According to r²SCAN+U, ilmenite CoTiO$_{3}$ has a net magnetic moment per formula unit of 0.00 μB.